Calculated properties

crystal & symmetry & theory & remark & result \\
\hline
BaCa$_{3}$Si$_{10}$O$_{6}$N$_{12}$ & P1, No. 1 & r2SCAN meta-GGA & - & elastic constant (C45) 17.8 GPa; elastic constant (C46) -3.7 GPa; elastic constant (C56) -1.0 GPa \\
SrV$_{4}$O$_{10}$ & P$\bar{1}$, No. 2 & r2SCAN+U & - & elastic constant (C45) 2.5 GPa; elastic constant (C46) -4.8 GPa; elastic constant (C56) 0.8 GPa \\
Hf$_{2}$RuIr & Cmcm, No. 63 & r2SCAN meta-GGA & - & elastic constant (C11) 319 GPa; elastic constant (C12) 122 GPa; elastic constant (C13) 153 GPa; elastic constant (C22) 327 GPa; elastic constant (C23) 180 GPa; elastic constant (C33) 321 GPa \\
γ-orthorhombic elemental boron & - & r2SCAN meta-GGA & - & elastic constant (C44) 245 GPa; elastic constant (C55) 236 GPa; elastic constant (C66) 269 GPa \\
CaPd2Al4 & P42/mnm & r2SCAN meta-GGA & - & elastic constant (C11) 115 GPa; elastic constant (C12) 89.5 GPa; elastic constant (C13) 83.4 GPa; elastic constant (C33) 175 GPa; elastic constant (C44) 39.9 GPa; elastic constant (C66) 14.3 GPa \\
CaNbVO$_{6}$ & P$\bar{3}$1c, No. 163 & r2SCAN meta-GGA & - & elastic constant (C11) 267 GPa; elastic constant (C12) 140 GPa; elastic constant (C13) 63.1 GPa; elastic constant (C33) 119 GPa; elastic constant (C44) 44.8 GPa; elastic constant (C15) 20.0 GPa \\
Zr$_{4}$Ni & I4/mmm, No. 139 & r2SCAN meta-GGA & - & elastic constant (C11) 178 GPa; elastic constant (C12) 62.8 GPa; elastic constant (C13) 84.6 GPa; elastic constant (C33) 130 GPa; elastic constant (C44) 47.0 GPa; elastic constant (C66) 27.2 GPa \\
Ca2ZrSi4O12 & P21/m & r2SCAN meta-GGA & - & elastic constant (C44) 62.2 GPa; elastic constant (C55) 47.7 GPa; elastic constant (C66) 46.0 GPa; elastic constant (C15) 1.5 GPa; elastic constant (C25) 8.9 GPa; elastic constant (C35) -16.0 GPa \\
Cu$_{2}$CdGeTe$_{2}$Se$_{2}$ & C2, No. 5 & r2SCAN+rVV10 & - & elastic constant (C11) 89.0 GPa; elastic constant (C12) 50.5 GPa; elastic constant (C13) 38.7 GPa; elastic constant (C22) 81.0 GPa; elastic constant (C23) 51.7 GPa; elastic constant (C33) 91.0 GPa \\
C$_{3}$H$_{9}$Cl$_{3}$MnN$_{2}$O$_{2}$ & Pca2$_{1}$, No. 29 & r2SCAN+U+rVV10 & - & elastic constant (C44) 5.7 GPa; elastic constant (C55) 8.2 GPa; elastic constant (C66) 4.6 GPa \\
Gd$_{3}$CuSiS$_{7}$ & P6$_{3}$, No. 173 & r2SCAN and HSE06 & - & elastic constant (C11) 132 GPa; elastic constant (C12) 41.9 GPa; elastic constant (C13) 53.0 GPa; elastic constant (C33) 101 GPa; elastic constant (C44) 39.7 GPa \\
SrCrF4 & C2/c & r2SCAN+U & - & elastic constant (C44) 28.8 GPa; elastic constant (C55) 8.2 GPa; elastic constant (C66) 30.0 GPa; elastic constant (C15) 2.9 GPa; elastic constant (C25) -4.0 GPa; elastic constant (C35) 3.8 GPa \\
Gd$_{3}$Co$_{3}$Ga & Cmcm, No. 63 & r2SCAN meta-GGA & - & elastic constant (C44) 22.6 GPa; elastic constant (C55) 23.9 GPa; elastic constant (C66) 26.3 GPa \\
C$_{5}$H$_{11}$Cl$_{2}$O$_{3}$V & P$\bar{1}$, No. 2 & r2SCAN+rVV10 & - & elastic constant (C44) 8.0 GPa; elastic constant (C55) 10.9 GPa; elastic constant (C66) 6.9 GPa; elastic constant (C14) -0.8 GPa; elastic constant (C15) -1.6 GPa; elastic constant (C16) -1.7 GPa \\
C$_{10}$H$_{9}$NO$_{5}$S & P$\bar{1}$, No. 2 & r2SCAN+rVV10 & - & elastic constant (C11) 18.0 GPa; elastic constant (C12) 11.8 GPa; elastic constant (C13) 8.8 GPa; elastic constant (C22) 15.5 GPa; elastic constant (C23) 7.3 GPa; elastic constant (C33) 20.7 GPa \\
titanite-type CaSi$_{2}$O$_{5}$ & - & r2SCAN meta-GGA & - & elastic constant (C46) 29.7 GPa \\
Sc$_{3}$Hf$_{3}$FeTe$_{2}$ & Amm2, No. 38 & r2SCAN meta-GGA & - & elastic constant (C44) 40.9 GPa; elastic constant (C55) 70.3 GPa; elastic constant (C66) 71.4 GPa \\
NaVO$_{2}$ & C2/m, No. 12 & r2SCAN+U & - & elastic constant (C46) 14.3 GPa \\
ScCoBi & F$\bar{4}$3m, No. 216 & r2SCAN meta-GGA & - & elastic constant (C11) 160 GPa; elastic constant (C12) 45.8 GPa; elastic constant (C44) 48.6 GPa \\
Tm$_{5}$Pd$_{2}$In$_{4}$ & Pbam, No. 55 & r2SCAN meta-GGA & - & elastic constant (C44) 44.5 GPa; elastic constant (C55) 54.1 GPa; elastic constant (C66) 44.0 GPa \\
half-Heusler LuNiSb & F-43m & r2SCAN meta-GGA & - & elastic constant (C11) 212 GPa; elastic constant (C12) 52.5 GPa; elastic constant (C44) 62.2 GPa \\
BaS$_{2}$F$_{10}$ & C2/c, No. 15 & r2SCAN+rVV10 & - & elastic constant (C46) 4.8 GPa \\
Ca$_{2}$HfSe$_{4}$ & Pbam, No. 55 & r2SCAN+rVV10 & - & elastic constant (C44) 35.2 GPa; elastic constant (C55) 32.1 GPa; elastic constant (C66) 30.4 GPa \\
Na$_{2}$Mo$_{3}$Te$_{3}$O$_{16}$ & C2, No. 5 & r2SCAN meta-GGA & - & elastic constant (C11) 55.4 GPa; elastic constant (C12) 25.0 GPa; elastic constant (C13) 27.6 GPa; elastic constant (C22) 60.5 GPa; elastic constant (C23) 17.6 GPa; elastic constant (C33) 58.7 GPa \\
Mg$_{3}$PdAg$_{2}$ & P$\bar{3}$m1, No. 164 & r2SCAN meta-GGA & - & elastic constant (C11) 140 GPa; elastic constant (C12) 56.8 GPa; elastic constant (C13) 43.7 GPa; elastic constant (C33) 154 GPa; elastic constant (C44) 27.4 GPa; elastic constant (C14) -18.5 GPa \\
Sc$_{6}$AgTe$_{2}$ & Pnma, No. 62 & r2SCAN meta-GGA & - & elastic constant (C11) 124 GPa; elastic constant (C12) 56.2 GPa; elastic constant (C13) 43.0 GPa; elastic constant (C22) 104 GPa; elastic constant (C23) 46.3 GPa; elastic constant (C33) 125 GPa \\
Ta3Ru3Pt2 & Pmmm & r2SCAN meta-GGA & - & elastic constant (C11) 455 GPa; elastic constant (C12) 216 GPa; elastic constant (C13) 195 GPa; elastic constant (C22) 395 GPa; elastic constant (C23) 222 GPa; elastic constant (C33) 388 GPa \\
Nb$_{6}$IrAu & Pm$\bar{3}$, No. 200 & r2SCAN meta-GGA & - & elastic constant (C11) 401 GPa; elastic constant (C12) 120 GPa; elastic constant (C44) 68.7 GPa \\
FeOF & P21/c & r2SCAN+U & - & elastic constant (C46) 19.7 GPa \\
Nb$_{3}$MoRu & Cmcm, No. 63 & r2SCAN meta-GGA & - & elastic constant (C11) 350 GPa; elastic constant (C12) 141 GPa; elastic constant (C13) 198 GPa; elastic constant (C22) 386 GPa; elastic constant (C23) 138 GPa; elastic constant (C33) 351 GPa \\
Ag$_{3}$CuF$_{6}$ & R$\bar{3}$, No. 148 & r2SCAN meta-GGA & elastically unstable & elastic constant (C11) 76.2 GPa; elastic constant (C12) 69.0 GPa; elastic constant (C13) 56.8 GPa; elastic constant (C33) 52.6 GPa; elastic constant (C44) 0.4 GPa; elastic constant (C14) -1.5 GPa \\
W$_{2}$Ru$_{3}$Ir$_{3}$ & Pm, No. 6 & r2SCAN meta-GGA & - & elastic constant (C11) 679 GPa; elastic constant (C12) 191 GPa; elastic constant (C13) 201 GPa; elastic constant (C22) 739 GPa; elastic constant (C23) 200 GPa; elastic constant (C33) 660 GPa \\